## MgNiIn3 (space group P2_1/m, #11)
DFT-r2SCAN results
ΔE_hull: 69 meV per atom
cohesive energy per atom: 2.82 eV per atom
electronic DOS g(EF): 0.34 per eV per atom
Sommerfeld parameter γ from the bare DOS at EF: 4.05 mJ/(mol K²)
mass density: 6.82 g cm⁻³

## CaCo2P2 (space group I4/mmm, #139)
PBEsol+DMFT results
electronic specific-heat coefficient γ: 20.735 mJ/(mol K²)

## FrZnI3 (space group Cmc2_1, #36)
r²SCAN+rVV10 results
vibrational contribution to the entropy at 50 K: 82.5 J/(mol K)
vibrational contribution to the entropy at 100 K: 150.5 J/(mol K)
vibrational contribution to the entropy at 200 K: 230.5 J/(mol K)
vibrational contribution to the entropy at 298 K: 279.0 J/(mol K)
vibrational contribution to the entropy at 600 K: 365.5 J/(mol K)
vibrational contribution to the entropy at 1000 K: 429.0 J/(mol K)

## La2PtCuGe2 (space group P-6m2, #187)
DFT-r2SCAN results
ΔE_hull: 18 meV per atom
cohesive energy per atom: 5.16 eV per atom
electronic DOS g(EF): 0.47 per eV per atom
Sommerfeld parameter γ from the bare DOS at EF: 6.66 mJ/(mol K²)
mass density: 8.31 g cm⁻³
formation energy with SOC: -0.951 eV per atom

## Li2V6O13 (space group C2/m, #12)
r²SCAN+U results
ΔE_hull: 53 meV per atom
electronic DOS g(EF): 0.27 per eV per atom
Sommerfeld parameter γ from the bare DOS at EF: 13.2 mJ/(mol K²)
mass density: 3.75 g cm⁻³

## TaVMn4Ga2 (space group I4/mmm, #139)
PBEsol+DMFT results
electronic specific-heat coefficient γ: 125.76 mJ/(mol K²)

## TiTaC (space group C2/m, #12)
DFT-r2SCAN results
ΔE_hull: 44 meV per atom
cohesive energy per atom: 7.44 eV per atom
electronic DOS g(EF): 0.48 per eV per atom
Sommerfeld parameter γ from the bare DOS at EF: 3.36 mJ/(mol K²)
mass density: 9.95 g cm⁻³
formation energy with SOC: -0.692 eV per atom

## Sr2AuBi (space group Fm-3m, #225)
a learned potential, quasi-harmonic to first order, at constant pressure, on a structure that the potential relaxed and DFT didn't results
heat capacity at constant pressure at 300 K by a learned potential: 101.2 J/(mol K)

## Y2ZrGeTe6 (space group Fdd2, #43)
PET-MAD, harmonic, at constant volume, on a structure that the potential relaxed and DFT didn't results
lattice specific heat Cv at 298 K (harmonic phonons, ML potential): 243 J/(mol K)

## TiTa2W3N6 (space group P3m1)
PBEsol+DMFT results
electronic specific-heat coefficient γ: 13.22 mJ/(mol K²)

## CuGa5Se8 (space group P-42m, #111)
DFT-r2SCAN results
constant-volume heat capacity at 50 K: 116 J/(mol K)
constant-volume heat capacity at 100 K: 228 J/(mol K)
constant-volume heat capacity at 200 K: 308 J/(mol K)
constant-volume heat capacity at 298 K: 330 J/(mol K)
constant-volume heat capacity at 600 K: 344 J/(mol K)
constant-volume heat capacity at 1000 K: 347 J/(mol K)

## CrTaSe4 (space group P2/m, #10)
r²SCAN+rVV10 results
ΔE_hull: 0.0 meV per atom
cohesive energy per atom: 4.66 eV per atom
electronic DOS g(EF): 0.14 per eV per atom
Sommerfeld parameter γ from the bare DOS at EF: 1.92 mJ/(mol K²)
mass density: 6.71 g cm⁻³
formation energy with SOC: -0.846 eV per atom

## A15 Mo3Ga (space group Pm-3n)
DFT-r2SCAN results
constant-volume heat capacity at 50 K: 15.6 J/(mol K)
constant-volume heat capacity at 100 K: 53.6 J/(mol K)
constant-volume heat capacity at 200 K: 84.0 J/(mol K)
constant-volume heat capacity at 298 K: 92.0 J/(mol K)
constant-volume heat capacity at 600 K: 98.0 J/(mol K)
constant-volume heat capacity at 1000 K: 99.2 J/(mol K)

## LaMoGa (space group Pmmn)
PET-OMat, harmonic, at constant volume, on a structure that the potential relaxed and DFT didn't results
lattice specific heat Cv at 298 K (harmonic phonons, ML potential): 72.3 J/(mol K)

## ZnMn2SiS5 (space group Cmm2, #35)
PET-OMat, harmonic, on a structure that the potential relaxed and DFT didn't results
upper-to-lower edge frequency ratio of the lowest phonon band gap (machine-learning potential, 1 if no gap): 1.15
ZPE (MLIP): 42.6 meV per atom
S_vib (298 K, MLIP): 258.3 J/(mol K)

## CaCuSb (space group P-6m2)
DFT-r2SCAN results
ΔE_hull: 18 meV per atom
cohesive energy per atom: 3.61 eV per atom
electronic DOS g(EF): 0.15 per eV per atom
Sommerfeld parameter γ from the bare DOS at EF: 1.05 mJ/(mol K²)
mass density: 5.30 g cm⁻³
formation energy with SOC: -0.772 eV per atom